CuInSe₂(101) [I4̄2d] with a SrNb₂O₆(101) [P2₁/c] overlayer by r²SCAN+rVV10 with HSE06 band edges → valence band lineup (SrNb₂O₆ measured from CuInSe₂) -3.68 eV, conduction band lineup (SrNb₂O₆ measured from CuInSe₂) 0.0906 eV
ZnSnAs₂(100) [I4̄2d] with a CdSnAs₂(100) [I4̄2d] overlayer, coincidence cell 3 by HSE (remark: not checked against measurements) → valence band lineup (CdSnAs₂ measured from ZnSnAs₂) -0.02 eV, conduction band lineup (CdSnAs₂ measured from ZnSnAs₂) -0.49 eV
ZrO₂(100) [Pca2₁] with a ZrGeO₄(001) [I4₁/a] overlayer by r²SCAN+rVV10 with HSE06 band edges → valence band lineup (ZrGeO₄ measured from ZrO₂) -0.38 eV, conduction band lineup (ZrGeO₄ measured from ZrO₂) -0.06 eV
Na₂Se(111) [Fm3̄m] with an InAs(110) [F4̄3m] overlayer by r²SCAN+rVV10 with HSE06 band edges → valence band lineup (InAs measured from Na₂Se) 0.867 eV, conduction band lineup (InAs measured from Na₂Se) -1.79 eV
TiO₂(100) [P4₂/mnm] with a CuAlO₂(101̄0) [P6₃/mmc] overlayer by r²SCAN+rVV10 with HSE06 band edges → valence band lineup (CuAlO₂ measured from TiO₂) 1.46 eV, conduction band lineup (CuAlO₂ measured from TiO₂) 1.58 eV
GaP(110) [F4̄3m] with a Bi₂Al₄O₉(010) [Pbam] overlayer by r²SCAN+rVV10 with HSE06 band edges → valence band lineup (Bi₂Al₄O₉ measured from GaP) -1.98 eV, conduction band lineup (Bi₂Al₄O₉ measured from GaP) -0.33 eV
P-4m2 AlGaAs2(112) [zincblende (110)] on P63/mmc Al5C3N(0001) by r²SCAN+rVV10 with HSE06 band edges → valence band lineup (AlGaAs₂ measured from Al₅C₃N) -0.06 eV, conduction band lineup (AlGaAs₂ measured from Al₅C₃N) -0.61 eV
GeTe(100) [Fm3̄m] with a CdTe(100) [F4̄3m] overlayer by r²SCAN+rVV10 with HSE06 band edges → valence band lineup (CdTe measured from GeTe) -0.667 eV, conduction band lineup (CdTe measured from GeTe) 0.342 eV
SnO₂(100) [P4₂/mnm] with a GaSe(0001) [P6̄m2] overlayer by r²SCAN+rVV10 with HSE06 band edges → valence band lineup (GaSe measured from SnO₂) 3.04 eV, conduction band lineup (GaSe measured from SnO₂) 1.96 eV
F-43m InSb(110) on I41/amd GdVO4(100) by r²SCAN+rVV10 with HSE06 band edges (remark: 4f levels left out) → valence band lineup (InSb measured from GdVO₄) 4.06 eV
Al₂O₃(011̄2) [R3̄c] with a HfS₃(001) [P2₁/m] overlayer, coincidence cell 2 by r²SCAN+rVV10 with HSE06 band edges → valence band lineup (HfS₃ measured from Al₂O₃) 1.16 eV, conduction band lineup (HfS₃ measured from Al₂O₃) -5.10 eV
BaTiO₃(210) [P4mm] with a Pr₂O₂Te(103) [I4/mmm] overlayer by r²SCAN+rVV10 with HSE06 band edges (remark: 4f levels left out) → valence band lineup (Pr₂O₂Te measured from BaTiO₃) 2.05 eV, conduction band lineup (Pr₂O₂Te measured from BaTiO₃) 1.01 eV
I4mm Pb2ZrTiO6(100) [perovskite (110)] on Fm-3m Rb2Se(110) by r²SCAN+rVV10 with HSE06 band edges → valence band lineup (Pb₂ZrTiO₆ measured from Rb₂Se) -0.961 eV
BiO₂(111) [C2/c] with a SnSe₂(0001) [P3̄m1] overlayer by r²SCAN+rVV10 with HSE06 band edges → valence band lineup (SnSe₂ measured from BiO₂) 0.930 eV, conduction band lineup (SnSe₂ measured from BiO₂) -0.110 eV
RbF(100) [Fm3̄m] with a Rb₂O(110) [Fm3̄m] overlayer, coincidence cell 2 by r²SCAN+rVV10 with HSE06 band edges → valence band lineup (Rb₂O measured from RbF) 4.49 eV, conduction band lineup (Rb₂O measured from RbF) -0.507 eV
MoTe₂(0001) [P6₃/mmc] with a CuI(101̄0) [P6₃mc] overlayer by r²SCAN+rVV10 with HSE06 band edges → valence band lineup (CuI measured from MoTe₂) -0.139 eV, conduction band lineup (CuI measured from MoTe₂) 1.25 eV